Calculated properties

| formula | symmetry | functional | result |
|---|---|---|---|
| CeIrIn intermetallic | P$\bar{6}$2m | PBE | unit-cell volume (Z = 3) 200.0 Å³ |
| stannous selenide | Ama2 | HSE06 | cell volume V 222.6 Å³; number of formula units Z 4; volume per atom 27.82 Å³ |
| Magnéli phase V$_5$O$_9$ | - | HSE06+D3 | cell volume 276.9 Å³; number of formula units Z 2; volume per atom 9.890 Å³ |
| As1 Be2 Ge2 P3 | C2 | PBEsol | unit cell volume (16 atoms) 284.8 Å³; volume per atom 17.80 Å³ |